Calculated properties

Compound & Symmetry & Functional & Remark & Result \\
\hline
Pb$_{2}$Mn$_{2}$S$_{3}$Te & Pm, no. 6 & MACE-MPA-0 (machine-learned potential) & doubtful: it relaxed to a cell whose proportions differ from the given one's by over 8% & cell volume (8 atoms) 225.6 Å³; volume per atom 28.21 Å³ \\
SnGeO2 & R-3m & GGA-PBEsol & - & conventional cell volume (hexagonal axes) 171.6 Å³; number of formula units Z 3; volume per atom 14.30 Å³ \\
YCl3 & C2/m & HSE06+D3 & - & cell volume V (Z = 4) 468.3 Å³ \\
NaCN & Pnma, no. 62 & r²SCAN & - & unit-cell volume 311.3 Å³; number of atoms in the cell 12 \\
CdAl$_{4}$P$_{4}$Se & R3m, no. 160 & r²SCAN & - & unit cell volume (hexagonal axes) 655.0 Å³; number of atoms in the cell 30; volume per atom 21.83 Å³ \\
Ni$_{2}$AlSi$_{2}$ & P-3m1, no. 164 & GGA-PBEsol & - & unit cell volume 62.53 Å³; number of formula units Z 1 \\
La3GeTe2 & P-3m1 & r²SCAN & - & unit cell volume (Z = 1) 200.6 Å³ \\
Ti$_{2}$B & C2/m, no. 12 & GGA-PBEsol & - & unit cell volume (12 atoms) 152.1 Å³; volume per atom 12.67 Å³ \\
In2AlGaPAs3 & Cm & GGA-PBEsol & - & cell volume V 394.1 Å³; number of formula units Z 2 \\
Hf$_{2}$S$_{2}$TeSe & P-1, no. 2 & r²SCAN+D3(BJ) & - & unit cell volume 305.5 Å³; number of formula units Z 2 \\
CsTlSn2Cl6 & C2/c & r²SCAN+rVV10 & - & volume of the conventional unit cell (Z = 4) 1302 Å³; volume per atom 32.56 Å³ \\
Ca$_{2}$CuO$_{2}$F$_{2}$ & I4/mmm, no. 139 & LDA & - & volume of the conventional unit cell (14 atoms) 170.4 Å³ \\